Computed values

Q: What does PET-OMAD-S (machine-learned potential) give for Ti3Ru2Au [P4/mmm]?
A: The elastic constant C44 is 69.93 GPa, the Poisson's ratio (Hill average) is 0.331, the longitudinal speed of sound in a polycrystal is 5.177 km/s, the transverse speed of sound in a polycrystal is 2.603 km/s and the elastic Debye temperature is 352.4 K.

Q: What does r2SCAN+rVV10 give for Sc3BiTe2 [C2/m, monoclinic]?
A: The net moment is 0.00 μB per atom.